| compound | symmetry | system | method | remark | result |
|---|---|---|---|---|---|
| CsRbHgGeSe4 | I222, No. 23 | - | HSE12 | - | atomic volume 32.1 Å³ per atom |
| Sr2Pt4AlSi3 | P-4m2, No. 115 | neutral Pt monovacancy (VPt) (site 1 of 3), 30-atom supercell | GGA-PBEsol | - | DOS within ~0.4 eV of EF 0.499 states/eV per atom |
| Hf2SiGe | P4/mmm, No. 123 | - | AM05 | - | atomic volume 18.9 Å³ per atom |
| half-Heusler TbNiSb | F-43m | - | r²SCAN | - | Tb 5d PDOS per atom integrated over occupied states 2.4; centroid of the occupied Tb 5d PDOS (E_VBM = 0) -2.54 eV; Ni 3d PDOS per atom integrated over occupied states 8.9; centroid of the occupied Ni 3d PDOS (E_VBM = 0) -1.71 eV; Sb 5s PDOS per atom integrated over occupied states 1.5; centroid of the occupied Sb 5s PDOS (E_VBM = 0) -9.83 eV |
| AlxGa1−xN (x = 0.375)/InxAl1−xN (x = 0.125) heterojunction, strained to GaN (10−10) | - | - | HSE06+SOC | - | conduction band step from Al0.375Ga0.625N to In0.125Al0.875N 0.152 eV; computed Eg(Al0.375Ga0.625N) 3.818 eV; computed Eg(In0.125Al0.875N) 4.139 eV |
| Ti4Cd2N | Fd-3m, No. 227 | (210) slab | r²SCAN | - | surface energy σ 1.40 J m⁻² |
| CoAl (110)/Fe (110) interface | - | - | r2SCAN+rVV10 | - | interface separation energy 5.64 J m⁻²; shortest nearest-neighbor distance across the interface 2.44 Å; work function difference (CoAl minus Fe) -0.0311 eV |
| Au4CdHgBr8 | Amm2 | - | MN15-L | doubtful | direction-averaged hole mass mh (harmonic mean) 2.069 m_e |